1. strontium scandium niobium oxide (Sr<sub>2</sub>ScNbO<sub>6</sub>) in C2/m: r²SCAN E_above_hull 0.0 meV per atom, cohesion energy 6.53 eV atom⁻¹, mass per unit volume 5.18 g/cc
2. Rb<sub>2</sub>PaI<sub>4</sub>Cl<sub>2</sub> in C2/m: r²SCAN+rVV10 effective mass of electrons 8.10 mₑ
3. In<sub>7</sub>AsP<sub>6</sub> in I-4m2, H<sub>i</sub>: the study of a defect (r²SCAN+rVV10, against HSE06's band edges) E<sub>f</sub>(defect) at E<sub>F</sub> = (E<sub>V</sub> + E<sub>C</sub>)/2 for the most favorable chemical potentials 1.57 eV
4. francium actinium fluoride (FrAcF<sub>4</sub>) in P4/mmm: r²SCAN effective mass of electrons 0.48 mₑ